First-principles data

crystal  space group  theory  remark  result
yttrium lutetium oxide YLuO3  P63/mmc  r2SCAN+rVV10  -  conventional cell volume 146.0 Å³; number of atoms in the cell 10
lead cadmium selenide PbCdSe2  R3m  PET-OMat-S (machine-learned potential)  -  volume of the unit cell (hexagonal axes, 24 atoms) 831.4 Å³
SrLa3Mg4 intermetallic  P4/mmm  DFT (PBEsol)  -  volume of the conventional unit cell 248.4 Å³; number of formula units Z 1
barium strontium lutetium oxide Ba8Sr23LuO32  P4/mmm  DFT (r2SCAN)  -  unit-cell volume (Z = 1) 1160 Å³
Nb8Pb intermetallic  I4/mmm  GFN1-xTB (tight binding)  -  volume of the unit cell 349.9 Å³; number of atoms in the cell 18; volume per atom 19.44 Å³
monoclinic Li2ZrCl6  -  DFT (r2SCAN)  -  cell volume 428.8 Å³; number of formula units Z 2
Ge7C  P-43m  MACE-MPA-0 (machine-learned potential)  -  unit cell volume 159.3 Å³; number of atoms in the cell 8
W3Rh5  Amm2  hybrid DFT (HSE06)  -  unit cell volume 226.4 Å³; number of atoms in the cell 16
GeTa3C3Sn  Amm2  BEEF-vdW  -  unit cell volume (Z = 2) 276.8 Å³; volume per atom 17.30 Å³
Ag  -  MACE-MPA-0 (machine-learned potential)  -  cell volume 72.07 Å³; number of atoms in the cell 4
palladium platinum fluoride PdPtF6  R-3  DFT (PBEsol)  -  unit cell volume (hexagonal axes, 24 atoms) 317.8 Å³; volume per atom 13.24 Å³
Ta8Sn intermetallic  I4/mmm  MACE-MPA-0 (machine-learned potential)  -  conventional cell volume (Z = 2) 336.7 Å³
Hf2Zr5C3N4  R3m  PET-OMat-S (machine-learned potential)  -  conventional cell volume (hexagonal axes) 521.3 Å³; number of atoms in the cell 42; volume per atom 12.41 Å³
barium aluminum zirconium oxide BaAl2ZrO6  R32  DFT (PBE)  -  cell volume V (hexagonal axes) 336.5 Å³; number of formula units Z 3
ScAlNAs  R3m  HISS  -  unit-cell volume (hexagonal axes, Z = 6) 427.0 Å³; volume per atom 17.79 Å³
Hf2SnS4Se2  P3m1  SevenNet-l3i5+D3(BJ) (machine-learned potential)  -  volume of the conventional unit cell (9 atoms) 206.5 Å³
Na2AgAsTe4  I-4  BEEF-vdW  -  volume of the conventional unit cell (16 atoms) 539.2 Å³; volume per atom 33.70 Å³
zinc lanthanum nitride ZnLa2N2  I4/mmm  DFT (PBEsol)  -  unit cell volume (Z = 2) 175.1 Å³
C17H15AsO4  P1  rVV10  doubtful: the cell isn't fully relaxed  unit cell volume (Z = 1) 353.2 Å³
magnesium gold boride MgAu3B  Pm-3m  DFT (r2SCAN)  -  cell volume 83.72 Å³; number of atoms in the cell 5
gallium tantalum bromide GaTaBr8  Cmcm  DFT (r2SCAN)  -  unit cell volume (Z = 4) 1401 Å³
Ba3SiSe  Pm-3m  SevenNet-0 (machine-learned potential)  -  conventional cell volume 217.3 Å³; number of atoms in the cell 5
barium niobium oxide Ba4Nb2O9  P63/m  PET-MAD-S 1.6 (machine-learned potential)  -  cell volume V (Z = 2) 531.4 Å³
cobalt copper silicide CoCuSi4  R-3m  PET-OMat-S (machine-learned potential)  -  volume of the unit cell (hexagonal axes) 245.8 Å³; number of atoms in the cell 18